Computed values

Formula	Symmetry	Theory	Result
MgCdZnO3	P3m1	MACE-MPA-0+D3(BJ) (machine-learned potential)	conventional cell volume (Z = 1) 80.59 Å³
Ta2Nb2MoRuN6	P-6	DFT (PBEsol)	conventional cell volume (12 atoms) 132.6 Å³; volume per atom 11.05 Å³
InAsS	P21/m	r2SCAN+rVV10	cell volume V 130.3 Å³; number of formula units Z 2
Rb2HfCl4F2	C2/m	r2SCAN+rVV10	cell volume (18 atoms) 439.9 Å³; volume per atom 24.44 Å³
GaAcO3	R-3c	DFT (r2SCAN)	unit cell volume (hexagonal axes, Z = 6) 369.6 Å³
NaFeF3	P-1	r2SCAN+U	unit-cell volume 128.6 Å³; number of atoms in the cell 10
Ga5P3As2	Cm	GFN1-xTB (tight binding)	unit-cell volume 460.4 Å³; number of atoms in the cell 20
Sr4ZnHg3O8	R-3m	hybrid DFT (HSE06)	cell volume V (hexagonal axes, 48 atoms) 971.2 Å³
CrSnO2	R-3m	DFT (r2SCAN)	volume of the unit cell (hexagonal axes) 159.0 Å³; number of formula units Z 3
V3Ti2Ge3	P63/mcm	DFT (PBEsol)	cell volume V 233.3 Å³; number of formula units Z 2; volume per atom 14.58 Å³
Ca2PdCu	Fm-3m	DFT-LDA	conventional cell volume (16 atoms) 318.3 Å³
NaCuO2	C2/m	DFT (PBE)	cell volume V (Z = 2) 97.68 Å³
Mg3Ni3MnO8	R-3m	hybrid DFT (HSE06)	unit cell volume (hexagonal axes) 435.1 Å³; number of formula units Z 3
Ni4Zn3Si	Im-3m	DFT (r2SCAN)	cell volume V 181.6 Å³; number of formula units Z 2; volume per atom 11.35 Å³
pyrochlore Bi2Ir2O7	-	DFT (r2SCAN)	volume of the unit cell (88 atoms) 1104 Å³
Au3Ag8	C2/m	DFT (r2SCAN)	unit cell volume (22 atoms) 381.3 Å³